First-principles data

Calculations on orthorhombic cesium lithium titanium selenide CsLiTiSe3 [Cmcm, no. 63] with r²SCAN+rVV10 shifted to the HSE06 gap yield a computed E_onset − Eg of 0.36 eV and a direct optical absorption onset E_onset at 10 μm⁻¹ of 2.16 eV. With r²SCAN shifted to the HSE06 gap, we obtain for AgSnGeO5 [C2/c] a computed E_onset − Eg of 0.09 eV, a direct optical absorption onset E_onset at 10 μm⁻¹ of 2.31 eV, a direct absorption coefficient at 589 nm of 0.00 per μm and a limiting efficiency of a 0.5-micrometre-thick solar cell based on the direct absorption spectrum of 14.9 %. Calculations on tetragonal sodium gallium bromide NaGa2Br3 [I4/mmm, no. 139] with r²SCAN+rVV10 shifted to the HSE06 gap yield a computed E_onset − Eg of 0.01 eV, a direct optical absorption onset E_onset at 10 μm⁻¹ of 3.04 eV, a direct absorption coefficient at 589 nm of 0.00 per μm and a limiting efficiency of a 0.5-micrometre-thick solar cell based on the direct absorption spectrum of 14.5 %. With r²SCAN shifted to the HSE06 gap, we obtain for hexagonal cesium manganese hydride Cs3Mn2H9 [P6_3/mmc, no. 194] a computed E_onset − Eg of 0.15 eV, a direct optical absorption onset E_onset at 10 μm⁻¹ of 2.79 eV, a direct absorption coefficient at 589 nm of 0.00 per μm and a limiting efficiency of a 0.5-micrometre-thick solar cell based on the direct absorption spectrum of 11.4 %. With r²SCAN shifted to the HSE06 gap, we obtain for Li2SnS3 [C2/c] a computed E_onset − Eg of 0.44 eV, a direct optical absorption onset E_onset at 10 μm⁻¹ of 3.31 eV, a direct absorption coefficient at 589 nm of 0.00 per μm and a limiting efficiency of a 0.5-micrometre-thick solar cell based on the direct absorption spectrum of 7.7 %. With r²SCAN+rVV10 shifted to the HSE06 gap, we obtain for orthorhombic NpLiSbS4 [Imma, no. 74] a computed E_onset − Eg of 0.43 eV, a direct optical absorption onset E_onset at 10 μm⁻¹ of 3.24 eV, a direct absorption coefficient at 589 nm of 3.7 per μm and a limiting efficiency of a 0.5-micrometre-thick solar cell based on the direct absorption spectrum of 22.0 %. With r²SCAN+U shifted to the HSE06 gap, we obtain for NiCr3P6Te2O24 [P1] a computed E_onset − Eg of 0.56 eV, a direct optical absorption onset E_onset at 10 μm⁻¹ of 2.96 eV, a direct absorption coefficient at 589 nm of 0.00 per μm and a limiting efficiency of a 0.5-micrometre-thick solar cell based on the direct absorption spectrum of 4.8 %. Calculations on tetragonal rubidium copper fluoride Rb2CuF6 [I4/mmm, no. 139] with r²SCAN shifted to the HSE06 gap yield a computed E_onset − Eg of 0.04 eV, a direct optical absorption onset E_onset at 10 μm⁻¹ of 2.12 eV, a direct absorption coefficient at 589 nm of 8.0 per μm and a limiting efficiency of a 0.5-micrometre-thick solar cell based on the direct absorption spectrum of 10.1 %.